Calculated properties

Nb2WCN2 (space group P3m1); MACE-MPA-0 (machine-learned potential); unit cell volume: 64.44 Å³; number of atoms in the cell: 6; volume per atom: 10.74 Å³
CaAgNiP2 (space group I-4m2); MACE-MPA-0 (machine-learned potential); unit cell volume: 166.5 Å³; number of formula units Z: 2; volume per atom: 16.65 Å³
GdPd2Si (space group Pnma); PBEsol; unit cell volume: 277.6 Å³; number of atoms in the cell: 16
WP2 (space group C2/m); PET-MAD-S 1.6 (machine-learned potential); unit cell volume: 176.4 Å³; number of formula units Z: 4
In3AlAsP2Sb (space group Ima2); LDA; unit cell volume: 849.1 Å³; number of atoms in the cell: 32
Sn3Ge7 (space group Cm); PBE; unit cell volume: 548.4 Å³; number of formula units Z: 2; volume per atom: 27.42 Å³
Ga2Al3P2As3 (space group R3m); PBE; unit cell volume (hexagonal axes): 674.4 Å³; number of formula units Z: 3; volume per atom: 22.48 Å³
LuInV2O8 (space group I-4); PET-OMAD-S (machine-learned potential); unit cell volume (Z = 2): 266.0 Å³
SiGe (space group I-4m2, tetragonal); LAK; unit cell volume: 67.90 Å³; number of formula units Z: 2
α-Ta5Si3; r²SCAN; unit cell volume (Z = 4): 505.3 Å³
MgNi3 (space group P63/mmc); EAM (force field) (remark: doubtful: it relaxed to a cell whose proportions differ from the given one's by over 8%); unit cell volume: 119.2 Å³; number of atoms in the cell: 8
Sc3MoO6 (space group R-3); HSE06; unit cell volume (hexagonal axes): 715.8 Å³; number of atoms in the cell: 60